DFT results

According to DFT-r2SCAN, FeGa2S4 (I-42m) has a Fe 3d PDOS per atom integrated over occupied states of 6.4, an occupied Fe 3d band center relative to the valence band maximum of -2.95 eV, a Ga 4s PDOS per atom integrated over occupied states of 1.0, an occupied Ga 4s band center relative to the valence band maximum of -8.40 eV, a Ga 4p PDOS per atom integrated over occupied states of 1.7 and a S 3p PDOS per atom integrated over occupied states of 4.7. According to DFT-r2SCAN, Ba6Pd2PtAg (R3) has a density of electronic states at εF of 0.64 per eV per atom. At the DFT-PBEsol level, CaCd2Sb2 (P-3m1) (at 2 GPa) shows a lowest ω_opt(Γ) (< 0 if imaginary) of 49.30 1/cm. At the DFT-r2SCAN level, La2FeN2 (I4/mmm) shows a Re(ε) at 633 nm of 4.0 and an absorptive part ε2 of the complex permittivity for 633 nm light of 5.9. According to DFT-PBEsol, Ca2IrB (R3m) has an electronic DOS in a window of about ±0.4 eV centered on the Fermi energy of 0.605 states/eV per atom. At the r2SCAN+rVV10 level, Nb2MoSe6 (C2/m) shows an optical absorption per unit volume of a small spherical particle in water between 400 and 700 nm of 11 μm²/μm³ and an optical absorption per unit volume of a small spherical particle in water between 700 and 1350 nm of 5.2 μm²/μm³. According to DFT-r2SCAN, L12 PuPb3 has a Drude plasma energy ħΩ_p of 3.80 eV, a r.m.s. Fermi speed of 3.52 ×10⁵ m/s and a product of electrical resistivity ρ and carrier mean free path λ of 14.6 ×10⁻¹⁶ Ω m². According to r2SCAN+U, monoclinic CeTaO4 (P21/c) has an E above hull of 0.0 meV/atom and a D_calc of 7.91 g cm⁻³. At the optB88-vdW level, a neutral vacant niobium site (VNb) in NbWS4 (P1) (calculated in a cell of 36 atoms) shows an electronic DOS in a window of about ±0.4 eV centered on the Fermi energy of 0.515 states/eV per atom. At the DFT-r2SCAN level, KSr3(CO3)4 (R32) shows a maximum ρλ over the transport axes of 113 ×10⁻¹⁶ Ω m² and a spin polarisation of the current of -99 %. According to DFT-r2SCAN, Mo3Rh4 (Immm) has a Mo 4d PDOS per atom integrated over occupied states of 5.1, a normalized first moment of the occupied Mo 4d projected density of states about EF of -2.80 eV, a Rh 4d PDOS per atom integrated over occupied states of 8.2 and a normalized first moment of the occupied Rh 4d projected density of states about EF of -3.09 eV. According to PET-MAD-S 1.6 (machine-learned potential), Ir3Zn (Cmmm) has a lowest ω_opt(Γ) (< 0 if imaginary) of 47.40 1/cm.